Simulation summary

Crystal & Symmetry & Functional & Electric field gradient V$_{zz}$ at Co [×10²¹ V/m²] & η$_{Q}$(Co) & Absolute value of eQV_zz/h at the cobalt nucleus [MHz] & Highest ν$_{NQR}$(Co) [MHz] & Electric field gradient V$_{zz}$ at Ga [×10²¹ V/m²] & η$_{Q}$(Ga) \\
\hline
Ce$_{8}$CoGa$_{3}$ & P6$_{3}$mc & DFT-r2SCAN & 11.6 & 0.00 & 118 & 25.3 & -1.29 & 0.02 \\